DFT results

ZnK2P2O7 (P42/mnm) | DFT (r2SCAN) | field gradient Vzz (Zn) 4.61 ×10²¹ V/m² | field gradient's asymmetry (Zn) 0.00 | quadrupole coupling size (Zn) 13.6 MHz | highest NQR line (Zn) 4.08 MHz | field gradient Vzz (P) 6.25 ×10²¹ V/m² | field gradient's asymmetry (P) 0.42
Sc3SnB (Pm-3m), (210) surface | r²SCAN+rVV10 | surface energy 1.95 J/m2